WC predicts that tetragonal Ni2SSe (P42/mcm) has a volume of the conventional unit cell of 135.6 Å³ and a number of formula units Z of 2.

PBEsol+D4+SOC predicts that tetragonal Ca4P2O (I4/mmm) has a volume of the conventional unit cell (Z = 2) of 291.4 Å³ and a volume per atom of 20.82 Å³.

r2SCAN gives triclinic InWCa3As5 (P-1) a volume of the conventional unit cell of 984.8 Å³ and a number of formula units Z of 4.

HSE06 predicts that rhombohedral ZnPt3CaSr (R3m) has a volume of the conventional unit cell (hexagonal axes) of 346.9 Å³ and a number of atoms in the cell of 18.

r2SCAN+rVV10 gives orthorhombic Sc2YSe3Cl3 (Pmmn) a volume of the conventional unit cell (Z = 2) of 468.0 Å³.

MACE-MPA-0 (machine-learned potential) gives CdGeN2 (P3m1) a volume of the conventional unit cell of 56.01 Å³ and a number of formula units Z of 1.

r2SCAN+rVV10 predicts that monoclinic Mg3CuSbF5 (P21) has a volume of the conventional unit cell (80 atoms) of 1044 Å³.

r2SCAN predicts that orthorhombic CdMgCs2AsP (I212121) has a volume of the conventional unit cell of 733.5 Å³ and a number of formula units Z of 4.

LDA predicts that cubic MgCa3O (Pm-3m) has a volume of the conventional unit cell of 113.2 Å³, a number of formula units Z of 1 and a volume per atom of 22.64 Å³.

PBEsol predicts that cubic AlCo7 (Fm-3m) has a volume of the conventional unit cell of 339.0 Å³ and a number of formula units Z of 4.

r2SCAN predicts that monoclinic Ba3Ge2N4 (C2/m) has a volume of the conventional unit cell of 353.5 Å³, a number of atoms in the cell of 18 and a volume per atom of 19.64 Å³.

LDA gives Mg2CdZnTe4 (I-4) a volume of the conventional unit cell of 506.8 Å³ and a number of formula units Z of 2.

MACE-MPA-0+D3(BJ) (machine-learned potential) predicts that orthorhombic GaScYN3 (Imm2) has a volume of the conventional unit cell of 141.3 Å³, a number of atoms in the cell of 12 and a volume per atom of 11.78 Å³.

PET-OMAD-S (machine-learned potential) predicts that MgZr3Pt2PdAl2 (Amm2) has a volume of the conventional unit cell (18 atoms) of 319.0 Å³.

r2SCAN predicts that orthorhombic Pd4FeV (Pmmm) has a volume of the conventional unit cell of 85.80 Å³ and a number of formula units Z of 1.

PBEsol predicts that tetragonal SnCeO4 (P4/mmm) has a volume of the conventional unit cell (Z = 1) of 73.07 Å³.

BEEF-vdW gives rhombohedral WSSe (R3m) a volume of the conventional unit cell (hexagonal axes) of 188.5 Å³ and a number of atoms in the cell of 9.

r2SCAN gives rhombohedral RhCaCl6 (R-3) a volume of the conventional unit cell (hexagonal axes, Z = 3) of 572.1 Å³ and a volume per atom of 23.84 Å³.

MACE-MPA-0+D3(BJ) (machine-learned potential) gives tetragonal CdSnO2 (P4mm) a volume of the conventional unit cell of 64.23 Å³ and a number of atoms in the cell of 4.

PET-OMat-S (machine-learned potential) gives CdIn4As4S (R3m) a volume of the conventional unit cell (hexagonal axes) of 872.0 Å³ and a number of atoms in the cell of 30.

r2SCAN gives hexagonal diamond Sn (P63/mmc) a volume of the conventional unit cell of 141.4 Å³, a number of atoms in the cell of 4 and a volume per atom of 35.34 Å³.

PBEsol predicts that orthorhombic Pd3LaGe (Imma) has a volume of the conventional unit cell of 388.8 Å³ and a number of atoms in the cell of 20.

r2SCAN predicts that orthorhombic Hg2ZnCo3Zr3 (Amm2) (remark: doubtful) has a volume of the conventional unit cell (Z = 2) of 304.8 Å³.

PBEsol gives Bi4Si3O12 (I-43d) a volume of the conventional unit cell (76 atoms) of 1086 Å³ and a volume per atom of 14.28 Å³.